First-principles data

Q: What does r2SCAN with HSE06 band edges give for a Sm atom occupying a Sr lattice site in SrSeO₄ [#14]?
A: The emission width at 300 K (hole capture at charge -1) is 0.74 eV.

Q: What does r2SCAN+rVV10 with HSE06 band edges give for a Si atom occupying a Ga lattice site in barium yttrium gallium telluride Ba₂YGaTe₅ [#36] (remark: further charges may be stable)?
A: The emission width at 300 K (hole capture at charge 0) is 0.26 eV.

Task: estimate the r2SCAN with HSE06 band edges result for Al on Cu's site in CuAlS2 [P-4m2] (remark: further charges may be stable).
Answer: emission width at 300 K (hole capture at charge 0) 0.54 eV

Q: What does r2SCAN with HSE06 band edges give for an Al atom occupying a Si lattice site in alpha-Si₃N₄ (Wyckoff position 6c at (0.09, 0.83, 0.29)) (remark: further charges may be stable)?
A: The emission width at 300 K (electron capture at charge 0) is 0.64 eV.

Q: What does r2SCAN with HSE06 band edges give for a Co atom occupying a Si lattice site in 2H-SiC?
A: The emission width at 300 K (hole capture at charge -1) is 0.37 eV.

Q: What does r2SCAN with HSE06 band edges give for a P atom occupying a Si lattice site in LaSiBO₅ stillwellite [#144]?
A: The emission width at 300 K (hole capture at charge -3) is 0.70 eV.

Q: What does r2SCAN+rVV10 with HSE06 band edges give for a Cl atom occupying a S lattice site in AsSF [#11]?
A: The emission width at 300 K (hole capture at charge -1) is 0.48 eV.

Q: What does r2SCAN with HSE06 band edges give for In vacancy in SrLaInO4 [Pca21] (remark: further charges may be stable)?
A: The emission width at 300 K (electron capture at charge -2) is 0.66 eV.

Task: estimate the r2SCAN with HSE06 band edges result for a S vacancy defect in ZnP₂S₆ [#15] (Wyck. 8f, x/a = 0.13, y/b = 0.29, z/c = 0.1) (remark: further charges may be stable).
Answer: emission width at 300 K (electron capture at charge +2) 0.50 eV

Task: estimate the r2SCAN with HSE06 band edges result for Ba vacancy in Ba2InGaO5 [Imma] (remark: further charges may be stable).
Answer: emission width at 300 K (electron capture at charge -1) 0.56 eV

Task: estimate the r2SCAN+rVV10 with HSE06 band edges result for a N atom occupying an O lattice site in o'-P₂O₅ (Wyckoff position 4c at (0.23, 0.25, 0.01)) (remark: further charges may be stable).
Answer: emission width at 300 K (electron capture at charge 0) 0.84 eV

Task: estimate the r2SCAN with HSE06 band edges result for Eu on Sr's site in Ba2SrWO6 [R-3] (remark: Its formation energy is below zero at every Fermi level, so either the crystal takes up this defect in bulk, or a competing phase that would limit it isn't listed).
Answer: emission width at 300 K (electron capture at charge +2) 0.48 eV

Task: estimate the r2SCAN with HSE06 band edges result for a Mg vacancy defect in magnesium vanadium nitride Mg₂VN₃ [#36].
Answer: emission width at 300 K (electron capture at charge -1) 0.51 eV

Task: estimate the r2SCAN with HSE06 band edges result for a Sb atom occupying a Ge lattice site in Ag₂SnGeS₄ [#31].
Answer: emission width at 300 K (electron capture at charge 0) 0.44 eV

Q: What does r2SCAN with HSE06 band edges give for a F atom occupying an O lattice site in Bi₃(TeO₆)(BO₃) [#173] (Wyckoff position 6c at (0.21, 0.75, 0.34))?
A: The emission width at 300 K (hole capture at charge -1) is 0.66 eV.

Task: estimate the HSE06 hybrid DFT result for Zn vacancy in beta-ZnP2 [P21/c] (site 4e at 0.08 0.25 0.39) (remark: further charges may be stable).
Answer: emission width at 300 K (hole capture at charge -2) 0.19 eV